| Crystal | Space group | Functional | Energy above hull [meV/atom] | Cohesive energy [eV/atom] | States at Fermi level [per eV per atom] | Unenhanced Sommerfeld coefficient [mJ/(mol K²)] | Density [g/cm³] | Formation energy with spin-orbit coupling [eV/atom] |
|---|---|---|---|---|---|---|---|---|
| potassium palladium iodide KPdI6 | C2/m | r2SCAN+rVV10 | 102 | 2.20 | 0.61 | 11.44 | 5.09 | -0.445 |